DFT results

Formula, Symmetry, Functional, Result
C6H6O5S, "P21/c, No. 14", r2SCAN+rVV10, nearest neighbours (H–O) 1.00 Å; nearest neighbours (C–H) 1.08 Å; nearest neighbours (C–O) 1.22 Å; nearest neighbours (O–S) 1.51 Å
HfCu2Au8, C2/m, r2SCAN, nearest neighbours (Cu–Au) 2.68 Å; nearest neighbours (Hf–Au) 2.83 Å
Na2Ra4W2O11, "Amm2, No. 38", r2SCAN, nearest neighbours (W–O) 1.80 Å; nearest neighbours (Na–O) 2.21 Å; nearest neighbours (Ra–O) 2.77 Å
MgPdCuAl, F-43m, r2SCAN, nearest neighbours (Mg–Cu) 2.65 Å; nearest neighbours (Mg–Pd) 2.65 Å; nearest neighbours (Pd–Al) 2.65 Å
YPdPt2Si2, P-3m1, r2SCAN, nearest neighbours (Pt–Si) 2.41 Å; nearest neighbours (Pd–Si) 2.71 Å; nearest neighbours (Y–Pt) 3.10 Å
CaPt3As, "I4mm, No. 107", r2SCAN, nearest neighbours (Pt–As) 2.32 Å; nearest neighbours (Ca–Pt) 3.00 Å
CmSb3O9, "Cmcm, No. 63", r2SCAN, nearest neighbours (Sb–O) 1.92 Å; nearest neighbours (Cm–O) 2.40 Å
NaIn(SeO3)2, "Pnma, No. 62", r2SCAN, nearest neighbours (Se–O) 1.70 Å; nearest neighbours (In–O) 2.13 Å; nearest neighbours (Na–O) 2.44 Å
Li3Ca2US6, "C2/m, No. 12", r2SCAN, nearest neighbours (Li–S) 2.59 Å; nearest neighbours (U–S) 2.62 Å; nearest neighbours (Ca–S) 2.80 Å
AuSeO3, "P-1, No. 2", r2SCAN+rVV10, nearest neighbours (Se–O) 1.69 Å; nearest neighbours (Au–O) 2.00 Å
K2AcUSe4, "P2/m, No. 10", r2SCAN+rVV10, nearest neighbours (U–Se) 2.99 Å; nearest neighbours (Ac–Se) 3.09 Å; nearest neighbours (K–Se) 3.28 Å
Y4Rh7Ga6, "Im-3m, No. 229", r2SCAN, nearest neighbours (Rh–Ga) 2.58 Å; nearest neighbours (Y–Rh) 2.96 Å
Eu3Sb5O12, I-43m, r2SCAN, nearest neighbours (Sb–O) 1.96 Å; nearest neighbours (Eu–O) 2.29 Å
β-MgSO4, -, r2SCAN, nearest neighbours (S–O) 1.46 Å; nearest neighbours (Mg–O) 1.98 Å
Zr3PdO, "Cmcm, No. 63", r2SCAN, nearest neighbours (Zr–O) 2.28 Å; nearest neighbours (Zr–Pd) 2.76 Å
TlBiOSe, "P4/nmm, No. 129", r2SCAN+rVV10, nearest neighbours (Bi–O) 2.31 Å; nearest neighbours (Tl–Se) 3.20 Å